Computed values

Within PBE+U, orthorhombic Cr1 O8 Ta2 V1 (Cmmm) is found to have a cell volume (Z = 2) of 273.8 Å³.

monoclinic As8 Ca1 Ga4 Sr5 (C2) was studied in hybrid DFT (HSE06), where its volume of the unit cell equals 958.4 Å³ and its number of formula units Z equals 2.

Within DFT (LDA), Zn3As2 (P-3m1) is found to have a unit cell volume (5 atoms) of 86.23 Å³.

Within SevenNet-l3i5 (machine-learned potential), SrCoOSe (Cmcm) is found to have a unit-cell volume of 304.6 Å³ and a number of formula units Z of 4.